Calculated properties

Compound; Symmetry; Theory; Magnetic moment per atom [μB per atom]
BaNiTe₂O₈; R3̄; LDA; 0.17